Computed values

trigonal Sc<sub>4</sub>CSb<sub>2</sub>N (space group P-3m1)
functional: r²SCAN
states at the Fermi level: 0.51 per eV per atom

tetragonal Zr<sub>2</sub>NbIn (space group P4/mmm)
functional: r²SCAN
states at the Fermi level: 0.75 per eV per atom

monoclinic PdInTiTe<sub>3</sub> (space group P2<sub>1</sub>/m)
functional: r2SCAN+rVV10
states at the Fermi level: 0.41 per eV per atom

hexagonal Sc<sub>3</sub>PtIn<sub>3</sub>Ge<sub>2</sub> (space group P-62m)
functional: r²SCAN
states at the Fermi level: 0.59 per eV per atom

orthorhombic CaRhBi<sub>3</sub> (space group Amm2)
functional: r2SCAN+rVV10
states at the Fermi level: 0.49 per eV per atom

Cs3RbMn2Cl9 (space group P-3m1)
functional: r2SCAN+U+rVV10
states at the Fermi level: 0.19 per eV per atom

cubic Sr<sub>3</sub>LaFe<sub>4</sub>O<sub>12</sub> (space group Im-3m)
functional: r2SCAN+U
states at the Fermi level: 0.12 per eV per atom

rhombohedral Zr<sub>4</sub>C<sub>2</sub>Se (space group R-3m)
functional: r²SCAN
states at the Fermi level: 0.33 per eV per atom

rhombohedral Ni<sub>3</sub>Pd<sub>3</sub>S<sub>8</sub> (space group R-3m)
functional: r²SCAN
states at the Fermi level: 0.43 per eV per atom

IrPt2 (space group P-3m1)
functional: r²SCAN
states at the Fermi level: 1.46 per eV per atom

orthorhombic AgAl<sub>5</sub> (space group Pmmm)
functional: r²SCAN
states at the Fermi level: 0.36 per eV per atom

tetragonal MgPd<sub>4</sub>Zn<sub>2</sub>Ge (space group P4/mmm)
functional: r²SCAN
states at the Fermi level: 0.36 per eV per atom